DFT results

| Formula | Space group | System | Method | Energy relative to the P3m1 order with 25% unlike pairs [meV/atom] |
|---|---|---|---|---|
| CdZnS2 | P3m1 | ordered P3m1 structure with 38% unlike-atom pairs | Stillinger-Weber (force field) | 0.184 |